| crystal | symmetry | method | remark | result |
|---|---|---|---|---|
| Ta3NbW2Pt2 | Pmm2 | MACE-MPA-0 (machine-learned potential) | - | conventional cell volume 135.6 Å³; number of formula units Z 1 |
| tetragonal Ru-Cu-In compound RuCuIn | P4/nmm | HSE06 | - | conventional cell volume 90.77 Å³; number of formula units Z 2 |
| hexagonal La-Mg compound LaMg2 | P6/mmm | r2SCAN | - | conventional cell volume 85.35 Å³; number of atoms in the cell 3 |
| cubic boron arsenide | F-43m | GFN1-xTB (tight binding) | - | conventional cell volume (8 atoms) 104.4 Å³ |
| WS3 | Pmma | HSE06 | doubtful: it relaxed to a cell whose proportions differ from the given one's by over 8% | conventional cell volume 257.6 Å³; number of formula units Z 2 |
| tetragonal Mn-Fe-Rh compound Mn2Fe3Rh3 | P-4m2 | r2SCAN | - | conventional cell volume (8 atoms) 107.5 Å³ |
| hexagonal Pr-Fe-Co compound PrFeCo4 | P-6m2 | r2SCAN | - | conventional cell volume (6 atoms) 88.14 Å³; volume per atom 14.69 Å³ |
| matlockite-type lead fluoroiodide | - | HSE06+D3 | - | conventional cell volume (6 atoms) 151.7 Å³; volume per atom 25.28 Å³ |
| monoclinic Zn(OH)2·H2O | Cc | r2SCAN | - | conventional cell volume (Z = 4) 285.1 Å³; volume per atom 8.910 Å³ |
| Ti3AlN | Pm-3m | LDA | - | conventional cell volume 66.42 Å³; number of atoms in the cell 5 |
| cubic aluminum arsenide | - | PET-MAD-S 1.6+D3(BJ) (machine-learned potential) | - | conventional cell volume (8 atoms) 180.7 Å³ |
| CuBiCl4 | C2/m | PET-OMat-S+D3(BJ) (machine-learned potential) | - | conventional cell volume (12 atoms) 302.4 Å³; volume per atom 25.20 Å³ |
| monoclinic W-Nb compound W5Nb3 | Pm | MACE-MPA-0 (machine-learned potential) | - | conventional cell volume (Z = 1) 136.2 Å³ |
| C6H6N4O2 | P-1 | rVV10 | doubtful: the cell isn't fully relaxed | conventional cell volume (36 atoms) 327.0 Å³ |
| tetragonal Y2Mn2ReNiSi4 | I-4 | SevenNet-l3i5 (machine-learned potential) | - | conventional cell volume (40 atoms) 642.9 Å³ |
| rhombohedral Sc-Ir-Ga compound ScIr2Ga4 | R-3m | r2SCAN+D3(BJ)+SOC | - | conventional cell volume (hexagonal axes) 331.6 Å³; number of formula units Z 3 |
| wurtzite AlP | P63mc | r2SCAN | - | conventional cell volume (Z = 2) 82.25 Å³; volume per atom 20.56 Å³ |
| monoclinic titanium manganese telluride (Ti2MnTe6) | C2/m | rVV10 | - | conventional cell volume (Z = 2) 500.0 Å³ |
| rhombohedral PbZnSeTe | R3m | PBE+D3(BJ) | - | conventional cell volume (hexagonal axes, Z = 3) 407.5 Å³; volume per atom 33.96 Å³ |
| AlSb2Se2Cl4 | P-1 | r2SCAN | - | conventional cell volume 1112 Å³; number of atoms in the cell 36 |
| rhombohedral strontium bismuth telluride (SrBi2Te4) | R-3m | PBEsol | - | conventional cell volume (hexagonal axes, 21 atoms) 726.4 Å³ |
| rhombohedral magnesium mercury telluride (MgHgTe2) | R3m | r2SCAN+rVV10 | - | conventional cell volume (hexagonal axes, 12 atoms) 408.5 Å³ |
| monoclinic cesium potassium rubidium fluoride (CsK3RbF5) | Cm | PET-MAD-S 1.6+D3(BJ) (machine-learned potential) | - | conventional cell volume 414.1 Å³; number of atoms in the cell 20 |
| orthorhombic Ta-Cu-Al compound TaCu2Al | Cmmm | MACE-MPA-0 (machine-learned potential) | - | conventional cell volume 110.5 Å³; number of formula units Z 2; volume per atom 13.81 Å³ |
| orthorhombic Sr-Pd-Sn compound Sr2Pd5Sn3 | Ibam | r2SCAN | - | conventional cell volume (40 atoms) 894.0 Å³ |
| tetragonal indium aluminum antimonide (InAlSb2) | P-4m2 | PET-OMAD-S (machine-learned potential) | - | conventional cell volume (4 atoms) 126.9 Å³ |
| La2TiNbO3N3 | R3 | r2SCANh | - | conventional cell volume (hexagonal axes) 383.7 Å³; number of formula units Z 3 |
| orthorhombic MoSSe | Pmmn | rVV10 | - | conventional cell volume 240.1 Å³; number of atoms in the cell 12; volume per atom 20.01 Å³ |
| half-Heusler TaIrGe | - | r2SCAN | - | conventional cell volume (Z = 4) 214.2 Å³; volume per atom 17.85 Å³ |
| SiNb2N3 | P-3m1 | PBE | - | conventional cell volume 58.89 Å³; number of formula units Z 1 |
| monoclinic La-Ru-Ga compound La6RuGa3 | P2_1/c | r2SCAN | - | conventional cell volume 573.8 Å³; number of atoms in the cell 20 |
| cubic Cu-Ag-Ni-Ga compound CuAgNiGa | F-43m | PBE | - | conventional cell volume 220.1 Å³; number of formula units Z 4; volume per atom 13.76 Å³ |